Computed values

| crystal | symmetry | theory | result |
|---|---|---|---|
| TaMo4S6Se4 | P3m1 | rev-vdW-DF2 | conventional cell volume 282.4 Å³; number of atoms in the cell 15 |
| NaAg | No. 227 | SevenNet-l3i5 (machine-learned potential) | conventional cell volume 352.0 Å³; number of formula units Z 8 |
| Nb2O5 | No. 55 | r²SCAN | conventional cell volume (14 atoms) 240.1 Å³ |
| CsCuZrS3 | No. 63 | HSE | conventional cell volume 580.6 Å³; number of atoms in the cell 24 |
| BiPTe2I2 | No. 6 | DFT-LDA | conventional cell volume (6 atoms) 197.9 Å³ |
| La2Pd4Pt2Ga | No. 12 | PET-OMat-S (machine-learned potential) | conventional cell volume 350.1 Å³; number of formula units Z 2 |
| BaBiO3 | Pm-3m | r²SCAN | conventional cell volume 83.40 Å³; number of formula units Z 1; volume per atom 16.68 Å³ |
| Cu3Ga | No. 225 | LAK | conventional cell volume 205.4 Å³; number of formula units Z 4 |